Calculated properties

FrInSe in Cmcm by r2SCAN+rVV10 → energy above the ground-state hull 41 meV per atom, total density of states (TDOS) at EF 0.02 per eV per atom, γ_bare 0.18 mJ/(mol K²), calculated density 6.28 g cm⁻³, formation energy with SOC -0.931 eV/atom
Ni3Sn4 by DFT (r2SCAN) → volume change vs. the unreacted elements -12.5 %, ΔHf -165.2 kJ/mol, reaction energy for formation from competing phases -7.7 kJ/mol, E 142 GPa, bulk modulus of elasticity 112 GPa, shear modulus 55 GPa
NiAl3V4O16 in P-1 by harmonic phonons (r2SCAN+U, with PBEsol+U's Born charges) → ω_upper/ω_lower of the lowest-lying phonon gap (r2SCAN+U, 1 if none) 1.11, r2SCAN+U ZPE 83.5 meV per atom, S_vib (298 K, r2SCAN+U) 348 J/(mol K), vibrational heat capacity Cv at 298 K from r2SCAN+U harmonic phonons 410 J/(mol K)
SrCu3O4 in Cmmm by r2SCAN+U, quasi-harmonic to first order, at constant pressure, with the electrons' part, if any → Cp(300 K) from r2SCAN+U 165.6 J/(mol K)
LaSc2Zr in R3m by DFT (r2SCAN) → energy above the ground-state hull 88 meV per atom, E_coh per atom 4.34 eV/atom, total density of states (TDOS) at EF 1.07 per eV per atom, γ_bare 10.12 mJ/(mol K²), calculated density 4.95 g cm⁻³
Tb2NiMnO6 in P21/c by r2SCAN+U → 50 K vibrational entropy 12 J/(mol K), 100 K vibrational entropy 45 J/(mol K), 200 K vibrational entropy 122 J/(mol K), 298 K vibrational entropy 191 J/(mol K), 600 K vibrational entropy 342 J/(mol K), 1000 K vibrational entropy 464 J/(mol K)
MgTaRh2 in P4/mmm by PBEsol+DMFT → Sommerfeld coefficient γ 7.612 mJ/(mol K²)
Ca3Pd2As4 in C2/m by DFT (r2SCAN) → energy above the ground-state hull 32 meV per atom, E_coh per atom 3.88 eV/atom, total density of states (TDOS) at EF 0.37 per eV per atom, γ_bare 7.74 mJ/(mol K²), calculated density 5.40 g cm⁻³